{"compound": "CsH2Te", "space_group": "Cmcm", "method": "r2SCAN+rVV10", "unit-cell volume (Z = 4) [Å³]": 430.1, "volume per atom [Å³]": 26.88}
{"compound": "Ga5AlN6", "space_group": "P3m1", "method": "PBE", "unit cell volume (12 atoms) [Å³]": 139.0}
{"compound": "Ba2LuScH2O4", "space_group": "P3121", "method": "r2SCAN", "volume of the conventional unit cell [Å³]": 447.6, "number of formula units Z": 3}
{"compound": "indium gallium aluminum selenide InGa5Al2Se8", "space_group": "P3m1", "method": "PBE+D3(BJ)", "unit cell volume [Å³]": 402.3, "number of atoms in the cell": 16}
{"compound": "TaWSi4", "space_group": "Cmmm", "method": "r2SCAN", "cell volume [Å³]": 167.4, "number of atoms in the cell": 12}
{"compound": "HfZr7C4O", "space_group": "R3m", "method": "HSE06", "conventional cell volume (hexagonal axes) [Å³]": 604.2, "number of atoms in the cell": 39, "volume per atom [Å³]": 15.49}
{"compound": "intermetallic MnAg3Au6", "space_group": "P-1", "method": "r2SCAN", "unit cell volume (20 atoms) [Å³]": 345.4}
{"compound": "CsS3", "space_group": "P-1", "method": "r2SCAN+rVV10", "unit cell volume [Å³]": 503.4, "number of formula units Z": 4}
{"compound": "intermetallic ZrAgZn", "space_group": "P4/nmm", "method": "r2SCAN", "unit cell volume [Å³]": 107.3, "number of formula units Z": 2}
{"compound": "molybdenum cobalt nickel silicide MoCoNi2Si5", "space_group": "Imm2", "method": "r2SCAN", "cell volume V (18 atoms) [Å³]": 239.5}
{"compound": "Cs2OsCl6 (cesium hexachloroosmate)", "space_group": "Fm-3m", "method": "r2SCAN+rVV10", "cell volume (Z = 4) [Å³]": 1038}
{"compound": "Hf3P2S3", "space_group": "P-62m", "method": "PBEsol", "unit-cell volume [Å³]": 149.4, "number of atoms in the cell": 8}